Task: estimate the HSE06 result for ordered AgBS0.5Se1.5 [P1] (P1 order with 42% unlike pairs).
Answer: energy relative to the C2 ordering with 50% unlike pairs 1.973 meV per atom